Calculated properties

Formula; Symmetry; Method; Result
Li2FeBr5; Cm; MACE-MPA-0 (machine-learned potential); "unit-cell volume 478.7 Å³; number of formula units Z 2; volume per atom 29.92 Å³"
Ca6HfSe5S3; Fmm2; r2SCAN+D3(BJ); volume of the unit cell (Z = 4) 1533 Å³
InNb2O6; C2/m; r²SCAN; "unit cell volume 243.5 Å³; number of atoms in the cell 18"
BeInAlSiN4; Pc; HSE06; "unit cell volume 164.8 Å³; number of atoms in the cell 16"
Sc2IrNi2Pt; C2/m; r²SCAN; "unit cell volume (Z = 2) 181.4 Å³; volume per atom 15.11 Å³"
MnPa6Br15; Im-3m; r2SCAN+U+rVV10; unit-cell volume (Z = 2) 1421 Å³
CuAuTe2; Pmm2; r²SCAN; "cell volume 100.4 Å³; number of atoms in the cell 4"
BaIn2Cl6; R-3; PBEsol; cell volume V (hexagonal axes, Z = 3) 1018 Å³
PbPTe3; P21/c; PBEsol; "unit cell volume 606.0 Å³; number of formula units Z 4; volume per atom 30.30 Å³"
Ga2PBi; I-42d; PET-MAD-S 1.6 (machine-learned potential); "unit cell volume (Z = 4) 405.7 Å³; volume per atom 25.36 Å³"
PdNiP; P-62m; r²SCAN; "conventional cell volume 112.3 Å³; number of formula units Z 3"
MgSnN2; R3m; LDA; conventional cell volume (hexagonal axes, Z = 3) 164.1 Å³
Y4IrTe; Pnma; r²SCAN; cell volume V (Z = 4) 640.1 Å³
NbTeSe; P-3m1; r2SCAN+rVV10; "volume of the unit cell 151.2 Å³; number of formula units Z 2"
P2Te3; Pnma; PBE+D3(BJ); "unit cell volume 514.6 Å³; number of formula units Z 4"
CsSbN; C2/m; LDA; volume of the unit cell (12 atoms) 387.0 Å³